First-principles data

We ran HSE06 on Be2ZnP2 (space group P-3m1) and found that its computed band gap is 0.00 eV.